At the r2SCAN+rVV10 level, C9H10O3 (space group P21) shows an electron effective mass of 2.10 m_e.
According to r2SCAN+rVV10, Ag1 Au1 Se3 Si1 (space group Cc) has a density of 6.50 g/cm³ and an energy above competing phases of 83 meV/atom.